DFT results

crystal  space group  theory  electron mobility μ_e (full matrix elements) [cm²/(V s)]
Li2BaSnTe4  I-42m  full matrix elements in PBEsol, on HSE06's bands  120